Simulation summary

formula  symmetry  theory  result
orthorhombic PdY2Ca  Cmcm  r²SCAN  main component Vzz of the EFG tensor at Pd 7.97 ×10²¹ V/m²; η of the EFG at Pd 0.19; abs(CQ) for Pd 127 MHz; highest NQR transition frequency for Pd 37.9 MHz
monoclinic AlH2P3O10  P21/c  r²SCAN  main component Vzz of the EFG tensor at Al -0.67 ×10²¹ V/m²; η of the EFG at Al 0.61; abs(CQ) for Al 2.38 MHz; highest NQR transition frequency for Al 0.672 MHz
orthorhombic Ga5Ru6Nb  Cmmm  r²SCAN  main component Vzz of the EFG tensor at Nb -0.36 ×10²¹ V/m²; η of the EFG at Nb 0.01; abs(CQ) for Nb 2.77 MHz; highest NQR transition frequency for Nb 0.461 MHz
orthorhombic Gd3SbO7  Cmcm  r²SCAN  main component Vzz of the EFG tensor at Sb 13.4 ×10²¹ V/m²; η of the EFG at Sb 0.32; abs(CQ) for Sb 175 MHz; highest NQR transition frequency for Sb 51.6 MHz
CsNa2Pb2Br7  I4/mmm  r2SCAN+rVV10  main component Vzz of the EFG tensor at Cs -1.01 ×10²¹ V/m²; η of the EFG at Cs 0.00; abs(CQ) for Cs 0.084 MHz; highest NQR transition frequency for Cs 0.018 MHz; main component Vzz of the EFG tensor at Na 0.027 ×10²¹ V/m²; η of the EFG at Na 0.00
CrAg7  Fm-3m  r²SCAN  main component Vzz of the EFG tensor at Cr 0.00 ×10²¹ V/m²
Sc8C3OSe3  R-3m  r²SCAN  main component Vzz of the EFG tensor at Se -6.48 ×10²¹ V/m²; η of the EFG at Se 0.56
hexagonal GaPt2Sc  P63/mmc  r²SCAN  main component Vzz of the EFG tensor at Sc -1.76 ×10²¹ V/m²; η of the EFG at Sc 0.00; abs(CQ) for Sc 9.38 MHz; highest NQR transition frequency for Sc 2.01 MHz; main component Vzz of the EFG tensor at Ga 9.10 ×10²¹ V/m²; η of the EFG at Ga 0.00
Sc2CoZnC  P4/mmm  r²SCAN  main component Vzz of the EFG tensor at C -2.01 ×10²¹ V/m²; η of the EFG at C 0.00
hexagonal CuAgO2  P63/mmc  r2SCAN+U  main component Vzz of the EFG tensor at O 3.60 ×10²¹ V/m²; η of the EFG at O 0.00; abs(CQ) for O 2.23 MHz; highest NQR transition frequency for O 0.669 MHz
triclinic C12H9BrN2O2S  P-1  r2SCAN+rVV10  main component Vzz of the EFG tensor at S 4.15 ×10²¹ V/m²; η of the EFG at S 0.54; abs(CQ) for S 6.96 MHz; highest NQR transition frequency for S 3.65 MHz; main component Vzz of the EFG tensor at Br 73.4 ×10²¹ V/m²; η of the EFG at Br 0.09
tetragonal PdMg3La4  P4/mmm  r²SCAN  main component Vzz of the EFG tensor at Pd -4.35 ×10²¹ V/m²; η of the EFG at Pd 0.00; abs(CQ) for Pd 69.4 MHz; highest NQR transition frequency for Pd 20.8 MHz
rhombohedral KRb2SbF6  R3  r²SCAN  main component Vzz of the EFG tensor at K 0.072 ×10²¹ V/m²; η of the EFG at K 0.00; abs(CQ) for K 0.104 MHz; highest NQR transition frequency for K 0.052 MHz; main component Vzz of the EFG tensor at Sb -18.8 ×10²¹ V/m²; η of the EFG at Sb 0.00
tetragonal HfZnN2  I41/amd  r²SCAN  main component Vzz of the EFG tensor at Zn 8.04 ×10²¹ V/m²; η of the EFG at Zn 0.00; abs(CQ) for Zn 23.7 MHz; highest NQR transition frequency for Zn 7.12 MHz; main component Vzz of the EFG tensor at Hf 2.69 ×10²¹ V/m²; η of the EFG at Hf 0.00
monoclinic C12H16Br2N4NiO4  P21/c  r2SCAN+rVV10  main component Vzz of the EFG tensor at Ni -6.65 ×10²¹ V/m²; η of the EFG at Ni 0.97; abs(CQ) for Ni 26.0 MHz; highest NQR transition frequency for Ni 14.9 MHz; main component Vzz of the EFG tensor at Br -5.67 ×10²¹ V/m²; η of the EFG at Br 0.78
tetragonal PtNi2Fe  P4/mmm  r²SCAN  main component Vzz of the EFG tensor at Fe 2.62 ×10²¹ V/m²; η of the EFG at Fe 0.00; main component Vzz of the EFG tensor at Ni -1.82 ×10²¹ V/m²; abs(CQ) for Ni 7.14 MHz; highest NQR transition frequency for Ni 3.57 MHz